First-principles data

r2SCAN+rVV10 run on SnS0.5Se0.5 (space group Pnma), random alloy finished: ΔE_mix = 4.2 meV atom⁻¹, interaction parameter of mixing Ω_mix = 0.034 eV per shared site, ρ_calc = 5.57 g/cm^3, relative excess volume V^E/V_Vegard = 0.5 %